DFT results

CaPb₂SnTe₄ (P4/mmm), +2.4% equibiaxial strain in (001) / TPSS / atomic volume: 36 A^3/atom
NaYRuH₆ (F4̄3m) / hybrid DFT (HSE06) / calculated band-gap energy: 4.0 eV
Ba₂MnZn₂As₂O₂ (I4/mmm) / DFT (r2SCAN) / principal component of the electric field gradient at the barium site: -0.03 ×10²¹ V/m² / principal component of the electric field gradient at the manganese site: 13.1 ×10²¹ V/m² / ηQ(Mn): 0.00 / absolute value of eQV_zz/h at the manganese nucleus: 104 MHz / highest Mn NQR frequency: 31.3 MHz / principal component of the electric field gradient at the zinc site: -0.70 ×10²¹ V/m²
TiCuSi (Pnma) / DFT (r2SCAN) / temperature coefficient of resistance (TCR) at 300 K: 0.39 % per K / resistivity ρ at T = 77 K: 4.7 uOhm cm / 8 nm wire resistivity at 300 K along the best of three axes: 42 uOhm cm / current-weighted carrier mean free path ℓ (300 K): 4.6 nm / Drude relaxation time at 300 K: 16 fs / κel at 300 K from the Wiedemann–Franz relation: 17 W/m·K